First-principles data

compound & symmetry & method & calculated E$_g$ (one spin channel) [eV] \\
\hline
LiAc2MnO6 & Fm-3m & HSE06 & 4.88 \\
CoGa2Se4 & P-3m1 & HSE06 & 2.04 \\
Mn3IBr7 & Cm & HSE06 & 3.91 \\
VMo$_2$O$_6$ & P4$_2$/mnm, no. 136 & HSE06 & 4.04 \\
Cr$_3$Te$_2$S$_2$ & C2/m, no. 12 & HSE06 & 1.76 \\
Sc$_2$NaCs$_3$Cl$_9$ & P$\bar{3}$m1 & HSE06 & 5.80 \\
Mn$_2$CrVSe$_6$ & R3, no. 146 & HSE06 & 2.20 \\
Cs$_3$AgMn$_2$Br$_9$ & P$\bar{3}$m1, no. 164 & HSE06 & 4.55 \\
Bi$_5$In$_2$O$_{12}$ & C2/m, no. 12 & HSE06 & 1.89 \\
Sr2LaAl2O7 & I4/mmm & HSE06 & 5.82 \\
Ba$_2$ScZrO$_6$ & Fm$\bar{3}$m, no. 225 & HSE06 & 5.76 \\
Cu$_6$InO$_8$Cl & Fm$\bar{3}$m, no. 225 & HSE06 & 2.46 \\